| compound | symmetry | theory | result |
|---|---|---|---|
| Ti-Nb-Al compound Ti2NbAl2 | P21/m | r2SCAN | mass density 4.89 g/cm^3; decomposition energy (negative if stable) 21 meV per atom; cohesive energy of the solid 4.98 eV atom⁻¹; DOS at the Fermi level 0.47 per eV per atom |
| Ti-Ag-Al compound TiAgAl2 | P4/mmm | r2SCAN | unscreened Drude plasma frequency ħω_p 4.57 eV; smallest eigenvalue of the unscreened plasma frequency tensor 4.19 eV; lowest plasmon energy 16.36 eV; solar absorptance of an opaque sample 48 %; T_lum (film thickness 10 nm) 27 %; spectral width of the indefinite-permittivity range 0.00 eV |
| Y2Ni4In3 | Cmce | r2SCAN | imaginary part of the dielectric constant due to interband transitions at 3 eV 12; imaginary part of the dielectric constant due to interband transitions at 5 eV 7.5 |
| Hf2FeNiBi2 | I-42d | r2SCAN | one-dimensional rms displacement of Hf atoms at 298 K 0.067 angstrom; one-dimensional rms displacement of Fe atoms at 298 K 0.065 angstrom; one-dimensional rms displacement of Ni atoms at 298 K 0.070 angstrom; one-dimensional rms displacement of Bi atoms at 298 K 0.065 angstrom |